Calculated properties

ZnAlON (Pmc2_1), nickel incorporated on the zinc sublattice
functional: r2SCAN with HSE06 band edges
remark: further charges may be stable
ZPL energy for electron capture by the +1 charge state: 2.45 eV
Franck–Condon relaxation energy on electron trapping by the +1 charge state: 0.57 eV
average vibrational quantum for electron capture by a centre of charge +1: 76 meV
lower limit of the Huang-Rhys parameter for electron capture at q = +1: 7.4
PL band maximum ħω_max for radiative capture of a CBM electron in charge state +1: 1.88 eV

α-Li3BO3, lithium vacancy defect, Wyck. 4e, frac. coords [0.22, 0.02, 0.89]
functional: r2SCAN with HSE06 band edges
remark: further charges may be stable
ZPL energy for electron capture by the 0 charge state: 5.52 eV
Franck–Condon relaxation energy on electron trapping by the 0 charge state: 1.40 eV
average vibrational quantum for electron capture by a centre of charge 0: 95 meV
lower limit of the Huang-Rhys parameter for electron capture at q = 0: 14.8
classical nonradiative multiphonon (NMP) barrier for electron capture in charge state 0: 3.03 eV
PL band maximum ħω_max for radiative capture of a CBM electron in charge state 0: 4.12 eV

sillimanite (Al2SiO5) (Pnma), aluminum-on-silicon antisite
functional: r2SCAN with HSE06 band edges
ZPL energy for electron capture by the 0 charge state: 5.44 eV
Franck–Condon relaxation energy on electron trapping by the 0 charge state: 1.22 eV
average vibrational quantum for electron capture by a centre of charge 0: 77 meV
lower limit of the Huang-Rhys parameter for electron capture at q = 0: 15.8
classical nonradiative multiphonon (NMP) barrier for electron capture in charge state 0: 3.64 eV
PL band maximum ħω_max for radiative capture of a CBM electron in charge state 0: 4.22 eV

LaGaOS2 (Pbcm), gallium vacancy defect
functional: r2SCAN with HSE06 band edges
ZPL (h⁺ capture at q = -2): 1.60 eV
classical NMP hole-capture barrier (initial charge state -2): 0.01 eV

clinopyroxene MgGeO3, oxygen vacancy defect, site (0.12, 0.26, 0.12), multiplicity 8, Wyckoff letter f
functional: r2SCAN with HSE06 band edges
remark: further charges may be stable
ZPL energy for electron capture by the +2 charge state: 2.82 eV
Franck–Condon relaxation energy on electron trapping by the +2 charge state: 2.44 eV
average vibrational quantum for electron capture by a centre of charge +2: 18 meV
lower limit of the Huang-Rhys parameter for electron capture at q = +2: 136.1
classical nonradiative multiphonon (NMP) barrier for electron capture in charge state +2: 0.02 eV

NdMoO4Br (P-1), oxygen self-interstitial
functional: r2SCAN with HSE06 band edges
remark: further charges may be stable
ZPL (h⁺ capture at q = -1): 1.60 eV

C (Fd-3m), Al on C's site
functional: DD-RSH-CAM
ZPL energy for electron capture by the 0 charge state: 4.40 eV
average vibrational quantum for electron capture by a centre of charge 0: 146 meV

ordered ZnSe0.75S0.25 (R3m), selenium vacancy defect, Wyckoff site 3a, x = 0, y = 0, z = 0.81
functional: r2SCAN with HSE06 band edges
remark: further charges may be stable
ZPL energy for electron capture by the +1 charge state: 1.67 eV
average vibrational quantum for electron capture by a centre of charge +1: 12 meV
classical nonradiative multiphonon (NMP) barrier for electron capture in charge state +1: 0.03 eV

ZnBeTe2 (Pmn2_1), tellurium self-interstitial
functional: r2SCAN+rVV10 with HSE06 band edges
remark: further charges may be stable
ZPL (h⁺ capture at q = -2): 2.20 eV
lattice reorganization energy λ (h⁺ capture, initial q = -2): 0.50 eV
luminescence band maximum for radiative capture of a hole by the defect with charge -2: 1.70 eV
emission linewidth at 300 K for hole capture by the -2 charge state: 0.39 eV

CaMg3SiN4 (I4_1/a), calcium vacancy defect
functional: r2SCAN with HSE06 band edges
remark: further charges may be stable
ZPL energy for electron capture by the -1 charge state: 2.56 eV
Franck–Condon relaxation energy on electron trapping by the -1 charge state: 0.53 eV
average vibrational quantum for electron capture by a centre of charge -1: 73 meV
lower limit of the Huang-Rhys parameter for electron capture at q = -1: 7.3
classical nonradiative multiphonon (NMP) barrier for electron capture in charge state -1: 1.95 eV
PL band maximum ħω_max for radiative capture of a CBM electron in charge state -1: 2.03 eV

Ca4Nb2O9 (P2_1/c), fluorine incorporated on the oxygen sublattice, Wyck. 4e, frac. coords [0.17, 0.17, 0.55]
functional: r2SCAN with HSE06 band edges
remark: further charges may be stable
ZPL (h⁺ capture at q = 0): 4.27 eV
lattice reorganization energy λ (h⁺ capture, initial q = 0): 1.05 eV
mean phonon energy ħω for hole capture at q = 0: 77 meV
lower bound on the electron–phonon coupling strength (Huang–Rhys S) for hole capture at defect charge 0: 13.7
classical NMP hole-capture barrier (initial charge state 0): 2.48 eV
luminescence band maximum for radiative capture of a hole by the defect with charge 0: 3.22 eV

α-CuAlCl4, copper self-interstitial
functional: r2SCAN with HSE06 band edges
ZPL (h⁺ capture at q = -1): 2.59 eV